DFT results

Q: What does DFT-HSE06 give for the complex formed by Ta substituting for Hf and Sr substituting for Hf (TaHf–SrHf) in polar orthorhombic HfO2 in Pca2_1, orthorhombic (remark: some electrons of Sr_Hf–Ta_Hf(-6) may be the host's own; Sr_Hf–Ta_Hf(-6) may not be converged)?
A: The total spin moment for q = -6 is 1 μB.

Task: estimate the DFT-PBEsol result for cubic La6LuScO2 in Fm-3m, cubic (+0.5% biaxial strain in the (001) plane) (remark: without LO-TO splitting).
Answer: highest phonon wavenumber at q = 0 (without LO–TO splitting) 343 cm-1

Q: What does DFT-r2SCAN give for triclinic Na6Be8O11 in P-1, triclinic?
A: The electron Fröhlich coupling constant is 4.02, the electron polaron binding energy E_p is 218 meV, the electron effective mass including polaronic renormalisation is 1.5 m0, the hole Fröhlich coupling constant is 10.5 and the average longitudinal optical (LO) phonon energy is 51 meV.

Task: estimate the r2SCAN+rVV10 result for MgCdGe2As4 in I-4 (at 300 K).
Answer: cutoff frequency for 50% of the phonon heat transport in 100 nm grains 54 cm-1 and cutoff frequency for 90% of the phonon heat transport in 100 nm grains 135 cm-1